First-principles data

beta-plumbous oxide, +0.8% uniaxial strain parallel to [001]
functional: HSE06+D3
longest distance from Pb to its first shell of neighbours: 2.476 Å
mean transverse strain: -0.260 %